Na2O12P4Sr (P4/nbm) (T/K = 300) was studied in r²SCAN, where its phononic part of the thermal conductivity for heat flow along the crystallographic a axis equals 2.0 W m⁻¹ K⁻¹ and its b-direction phonon thermal conductivity kph equals 2.0 W m⁻¹ K⁻¹. Within r²SCAN, Pt2AlCrO8 (platinum aluminum chromium oxide) (Immm) (T/K = 600) (remark: metallic, and in good metals electrons carry most of the heat; the lattice part leaves out scattering by electrons, so may be too high) is found to have a phononic part of the thermal conductivity for heat flow along the crystallographic a axis of 30 W m⁻¹ K⁻¹, a b-direction phonon thermal conductivity kph of 17 W m⁻¹ K⁻¹ and a c-axis phonon thermal conductivity kph of 12 W m⁻¹ K⁻¹. Cs4CuAgAs2 (cesium copper silver arsenide) (C2/m) (T/K = 300) was studied in r2SCAN+rVV10, where its phononic part of the thermal conductivity for heat flow along the crystallographic a axis equals 0.67 W m⁻¹ K⁻¹, its b-direction phonon thermal conductivity kph equals 0.68 W m⁻¹ K⁻¹ and its c-axis phonon thermal conductivity kph equals 0.75 W m⁻¹ K⁻¹. Ba2Zr6BCl17 (I4/m) (at 600 K) was studied in r2SCAN+rVV10, where its phononic part of the thermal conductivity for heat flow along the crystallographic a axis equals 0.40 W m⁻¹ K⁻¹, its b-direction phonon thermal conductivity kph equals 0.40 W m⁻¹ K⁻¹ and its c-axis phonon thermal conductivity kph equals 0.51 W m⁻¹ K⁻¹. Cd3SSe2 (Cc) (T/K = 300) was studied in r2SCAN+rVV10, where its phononic part of the thermal conductivity for heat flow along the crystallographic a axis equals 5.4 W m⁻¹ K⁻¹, its b-direction phonon thermal conductivity kph equals 4.8 W m⁻¹ K⁻¹ and its c-axis phonon thermal conductivity kph equals 5.2 W m⁻¹ K⁻¹. Within r2SCAN+rVV10, Cs2Zn3S4 (Ibam) (at 300 K) is found to have a κph of 1.9 W m⁻¹ K⁻¹, a lattice thermal conductivity without isotope scattering of 1.9 W m⁻¹ K⁻¹, a lattice thermal conductivity κL for 100 nm grains of 1.4 W m⁻¹ K⁻¹, a lattice heat diffusivity of 1.2 mm²/s, a ρc_v of 1.55 MJ/(m³ K) and a heat-capacity-weighted anharmonic linewidth-to-frequency ratio in percent of 2.6. Within r²SCAN, FO3Ra2Sc (I4mm) (T/K = 600) is found to have a phononic part of the thermal conductivity for heat flow along the crystallographic a axis of 2.6 W m⁻¹ K⁻¹, a b-direction phonon thermal conductivity kph of 2.6 W m⁻¹ K⁻¹ and a c-axis phonon thermal conductivity kph of 1.4 W m⁻¹ K⁻¹. Within r2SCAN+rVV10, CrSBr (Pmmn) (at 600 K) is found to have a phononic part of the thermal conductivity for heat flow along the crystallographic a axis of 8.9 W m⁻¹ K⁻¹, a b-direction phonon thermal conductivity kph of 4.7 W m⁻¹ K⁻¹ and a c-axis phonon thermal conductivity kph of 0.48 W m⁻¹ K⁻¹. ClDyO4W (C2/m) (T/K = 300) was studied in r²SCAN, where its κph equals 1.8 W m⁻¹ K⁻¹, its lattice thermal conductivity without isotope scattering equals 1.8 W m⁻¹ K⁻¹, its lattice thermal conductivity κL for 100 nm grains equals 1.5 W m⁻¹ K⁻¹, its lattice heat diffusivity equals 0.94 mm²/s, its ρc_v equals 1.89 MJ/(m³ K) and its heat-capacity-weighted anharmonic linewidth-to-frequency ratio in percent equals 4.4. Within r²SCAN, CuAuAl2O4 (copper gold aluminum oxide) (P-6m2) (T/K = 600) is found to have a phononic part of the thermal conductivity for heat flow along the crystallographic a axis of 17 W m⁻¹ K⁻¹, a b-direction phonon thermal conductivity kph of 17 W m⁻¹ K⁻¹ and a c-axis phonon thermal conductivity kph of 9.8 W m⁻¹ K⁻¹. ordered Sn0.25Ge0.75Te (R3m) (T/K = 300) was studied in r2SCAN+rVV10, where its phononic part of the thermal conductivity for heat flow along the crystallographic a axis equals 2.5 W m⁻¹ K⁻¹, its b-direction phonon thermal conductivity kph equals 2.5 W m⁻¹ K⁻¹ and its c-axis phonon thermal conductivity kph equals 2.0 W m⁻¹ K⁻¹. Na3Y2ScSe6 (sodium yttrium scandium selenide) (C2/m) (T/K = 600) was studied in r2SCAN+rVV10, where its κph equals 1.7 W m⁻¹ K⁻¹, its lattice thermal conductivity without isotope scattering equals 1.7 W m⁻¹ K⁻¹, its lattice thermal conductivity κL for 100 nm grains equals 1.5 W m⁻¹ K⁻¹, its lattice heat diffusivity equals 1.0 mm²/s, its ρc_v equals 1.68 MJ/(m³ K) and its heat-capacity-weighted anharmonic linewidth-to-frequency ratio in percent equals 4.5. SrCaSn2O6 (Pmn21) (at 300 K) was studied in r²SCAN, where its phononic part of the thermal conductivity for heat flow along the crystallographic a axis equals 4.7 W m⁻¹ K⁻¹, its b-direction phonon thermal conductivity kph equals 4.8 W m⁻¹ K⁻¹ and its c-axis phonon thermal conductivity kph equals 4.9 W m⁻¹ K⁻¹. Within r2SCAN+rVV10, chalcopyrite CdSb2Si (T/K = 600) is found to have a κph of 2.5 W m⁻¹ K⁻¹, a lattice thermal conductivity without isotope scattering of 2.5 W m⁻¹ K⁻¹, a lattice thermal conductivity κL for 100 nm grains of 1.5 W m⁻¹ K⁻¹, a lattice heat diffusivity of 1.8 mm²/s, a ρc_v of 1.36 MJ/(m³ K) and a heat-capacity-weighted anharmonic linewidth-to-frequency ratio in percent of 2.5. Cs2Y2PaSe6 (cesium yttrium protactinium selenide) (C2/m) (T/K = 300) was studied in r2SCAN+rVV10, where its κph equals 1.5 W m⁻¹ K⁻¹, its lattice thermal conductivity without isotope scattering equals 1.5 W m⁻¹ K⁻¹, its lattice thermal conductivity κL for 100 nm grains equals 1.1 W m⁻¹ K⁻¹, its lattice heat diffusivity equals 1.3 mm²/s, its ρc_v equals 1.15 MJ/(m³ K) and its heat-capacity-weighted anharmonic linewidth-to-frequency ratio in percent equals 1.7. SrNb2O6 (C2/m) (at 300 K) was studied in r²SCAN, where its κph equals 6.1 W m⁻¹ K⁻¹, its lattice thermal conductivity without isotope scattering equals 6.1 W m⁻¹ K⁻¹, its lattice thermal conductivity κL for 100 nm grains equals 4.2 W m⁻¹ K⁻¹, its lattice heat diffusivity equals 2.8 mm²/s, its ρc_v equals 2.15 MJ/(m³ K) and its heat-capacity-weighted anharmonic linewidth-to-frequency ratio in percent equals 2.2. Ba3GaN3 (P63/m) (at 600 K) was studied in r²SCAN, where its κph equals 1.3 W m⁻¹ K⁻¹, its lattice thermal conductivity without isotope scattering equals 1.3 W m⁻¹ K⁻¹, its lattice thermal conductivity κL for 100 nm grains equals 1.0 W m⁻¹ K⁻¹, its lattice heat diffusivity equals 0.72 mm²/s, its ρc_v equals 1.75 MJ/(m³ K) and its heat-capacity-weighted anharmonic linewidth-to-frequency ratio in percent equals 7.5. AlCr2VO6 (aluminum chromium vanadium oxide) (R3) (T/K = 300) was studied in r2SCAN+U, where its κph equals 26 W m⁻¹ K⁻¹, its lattice thermal conductivity without isotope scattering equals 26 W m⁻¹ K⁻¹, its lattice thermal conductivity κL for 100 nm grains equals 14 W m⁻¹ K⁻¹, its lattice heat diffusivity equals 8.5 mm²/s, its ρc_v equals 3.05 MJ/(m³ K) and its heat-capacity-weighted anharmonic linewidth-to-frequency ratio in percent equals 0.74. BeCdP4Si2 (I-4) (T/K = 600) was studied in r²SCAN, where its κph equals 8.8 W m⁻¹ K⁻¹, its lattice thermal conductivity without isotope scattering equals 9.0 W m⁻¹ K⁻¹, its lattice thermal conductivity κL for 100 nm grains equals 4.7 W m⁻¹ K⁻¹, its lattice heat diffusivity equals 4.3 mm²/s, its ρc_v equals 2.07 MJ/(m³ K) and its heat-capacity-weighted anharmonic linewidth-to-frequency ratio in percent equals 1.1. Within r2SCAN+U, CrMoF6 (chromium molybdenum fluoride) (R-3) (T/K = 300) is found to have a phononic part of the thermal conductivity for heat flow along the crystallographic a axis of 9.7 W m⁻¹ K⁻¹, a b-direction phonon thermal conductivity kph of 9.7 W m⁻¹ K⁻¹ and a c-axis phonon thermal conductivity kph of 14 W m⁻¹ K⁻¹. Within r2SCAN+rVV10, CuGa5Te8 (P-42m) (at 600 K) is found to have a phononic part of the thermal conductivity for heat flow along the crystallographic a axis of 2.4 W m⁻¹ K⁻¹, a b-direction phonon thermal conductivity kph of 2.4 W m⁻¹ K⁻¹ and a c-axis phonon thermal conductivity kph of 1.9 W m⁻¹ K⁻¹. Within r2SCAN+U, CaMnO7P2 (P-1) (T/K = 300) is found to have a phononic part of the thermal conductivity for heat flow along the crystallographic a axis of 1.9 W m⁻¹ K⁻¹, a b-direction phonon thermal conductivity kph of 2.5 W m⁻¹ K⁻¹ and a c-axis phonon thermal conductivity kph of 2.4 W m⁻¹ K⁻¹. Within r²SCAN, double perovskite Ca2InNbO6 (T/K = 600) is found to have a κph of 2.6 W m⁻¹ K⁻¹, a lattice thermal conductivity without isotope scattering of 2.6 W m⁻¹ K⁻¹, a lattice thermal conductivity κL for 100 nm grains of 2.3 W m⁻¹ K⁻¹, a lattice heat diffusivity of 0.83 mm²/s, a ρc_v of 3.11 MJ/(m³ K) and a heat-capacity-weighted anharmonic linewidth-to-frequency ratio in percent of 6.2. C40 CrSi2 (P6222) (T/K = 600) was studied in r²SCAN, where its κph equals 13 W m⁻¹ K⁻¹, its lattice thermal conductivity without isotope scattering equals 14 W m⁻¹ K⁻¹, its lattice thermal conductivity κL for 100 nm grains equals 11 W m⁻¹ K⁻¹, its lattice heat diffusivity equals 4.0 mm²/s, its ρc_v equals 3.38 MJ/(m³ K) and its heat-capacity-weighted anharmonic linewidth-to-frequency ratio in percent equals 0.77. Within r²SCAN, perovskite O3ScSm (T/K = 300) is found to have a κph of 4.5 W m⁻¹ K⁻¹, a lattice thermal conductivity without isotope scattering of 4.6 W m⁻¹ K⁻¹, a lattice thermal conductivity κL for 100 nm grains of 2.9 W m⁻¹ K⁻¹, a lattice heat diffusivity of 1.7 mm²/s, a ρc_v of 2.60 MJ/(m³ K) and a heat-capacity-weighted anharmonic linewidth-to-frequency ratio in percent of 2.6. Within r²SCAN, CuCdAlS3 (copper cadmium aluminum sulfide) (Cm) (T/K = 600) is found to have a κph of 2.5 W m⁻¹ K⁻¹, a lattice thermal conductivity without isotope scattering of 2.5 W m⁻¹ K⁻¹, a lattice thermal conductivity κL for 100 nm grains of 1.5 W m⁻¹ K⁻¹, a lattice heat diffusivity of 1.3 mm²/s, a ρc_v of 1.96 MJ/(m³ K) and a heat-capacity-weighted anharmonic linewidth-to-frequency ratio in percent of 7.1. α-O5SV (P4/n) (T/K = 300) was studied in r2SCAN+U+rVV10, where its κph equals 14 W m⁻¹ K⁻¹, its lattice thermal conductivity without isotope scattering equals 14 W m⁻¹ K⁻¹, its lattice thermal conductivity κL for 100 nm grains equals 9.3 W m⁻¹ K⁻¹, its lattice heat diffusivity equals 5.7 mm²/s, its ρc_v equals 2.38 MJ/(m³ K) and its heat-capacity-weighted anharmonic linewidth-to-frequency ratio in percent equals 0.98. Ca3TaN3 (calcium tantalum nitride) (Cmcm) (T/K = 300) was studied in r²SCAN, where its phononic part of the thermal conductivity for heat flow along the crystallographic a axis equals 5.0 W m⁻¹ K⁻¹, its b-direction phonon thermal conductivity kph equals 5.8 W m⁻¹ K⁻¹ and its c-axis phonon thermal conductivity kph equals 6.7 W m⁻¹ K⁻¹. CuCo2(PO4)2 (P-1) (at 300 K) was studied in r2SCAN+U, where its κph equals 9.4 W m⁻¹ K⁻¹, its lattice thermal conductivity without isotope scattering equals 9.4 W m⁻¹ K⁻¹, its lattice thermal conductivity κL for 100 nm grains equals 5.7 W m⁻¹ K⁻¹, its lattice heat diffusivity equals 3.8 mm²/s, its ρc_v equals 2.50 MJ/(m³ K) and its heat-capacity-weighted anharmonic linewidth-to-frequency ratio in percent equals 1.6. Within r²SCAN, walstromite (BaCa2O9Si3) (T/K = 600) is found to have a κph of 1.5 W m⁻¹ K⁻¹, a lattice thermal conductivity without isotope scattering of 1.5 W m⁻¹ K⁻¹, a lattice thermal conductivity κL for 100 nm grains of 1.4 W m⁻¹ K⁻¹, a lattice heat diffusivity of 0.55 mm²/s, a ρc_v of 2.76 MJ/(m³ K) and a heat-capacity-weighted anharmonic linewidth-to-frequency ratio in percent of 4.3. La3ScO6 (Cmc21) (at 600 K) was studied in r²SCAN, where its phononic part of the thermal conductivity for heat flow along the crystallographic a axis equals 1.6 W m⁻¹ K⁻¹, its b-direction phonon thermal conductivity kph equals 1.3 W m⁻¹ K⁻¹ and its c-axis phonon thermal conductivity kph equals 2.0 W m⁻¹ K⁻¹. Within r²SCAN, Na2CuScF7 (sodium copper scandium fluoride) (Pnma) (T/K = 300) is found to have a κph of 1.4 W m⁻¹ K⁻¹, a lattice thermal conductivity without isotope scattering of 1.4 W m⁻¹ K⁻¹, a lattice thermal conductivity κL for 100 nm grains of 1.3 W m⁻¹ K⁻¹, a lattice heat diffusivity of 0.49 mm²/s, a ρc_v of 2.86 MJ/(m³ K) and a heat-capacity-weighted anharmonic linewidth-to-frequency ratio in percent of 7.8.